First-principles data

Ti3CSe3 (space group P21/m)
functional: r2SCAN
DOS at E_F: 0.29 per eV per atom

Zr2Rh3Ir3 (space group Pmmm)
functional: r2SCAN
DOS at E_F: 0.70 per eV per atom

Ba2ZnAl2 (space group Immm)
functional: r2SCAN
DOS at E_F: 0.58 per eV per atom

NiPt3Cu2 (space group P4/mmm)
functional: r2SCAN
DOS at E_F: 0.68 per eV per atom

HfZrFeGe2 (space group C2/m)
functional: r2SCAN
DOS at E_F: 0.41 per eV per atom

LaSc2Ni9 (space group R-3m)
functional: r2SCAN
DOS at E_F: 0.83 per eV per atom

Y5AgZn4 (space group P4/mmm)
functional: r2SCAN
DOS at E_F: 0.87 per eV per atom

Ba3Pd2As3 (space group Cmcm)
functional: r2SCAN+rVV10
DOS at E_F: 0.27 per eV per atom

MoMnP (space group P21/m)
functional: r2SCAN
DOS at E_F: 0.57 per eV per atom

Sr3Pb3Cu3O8Cl (space group Pm)
functional: r2SCAN+U+rVV10
DOS at E_F: 0.057 per eV per atom

Zr3RhO (space group Cmcm)
functional: r2SCAN
DOS at E_F: 0.46 per eV per atom

Sc3GaAl2 (space group P4/mmm)
functional: r2SCAN
DOS at E_F: 0.38 per eV per atom

Y3FeAg (space group P21/m)
functional: r2SCAN
DOS at E_F: 0.65 per eV per atom

LaAu2In4 (space group Pnma)
functional: r2SCAN
DOS at E_F: 0.30 per eV per atom

Ni3MnSe8 (space group R-3m)
functional: r2SCAN+rVV10
DOS at E_F: 0.35 per eV per atom

BaSrAuIn (space group Amm2)
functional: r2SCAN
DOS at E_F: 0.75 per eV per atom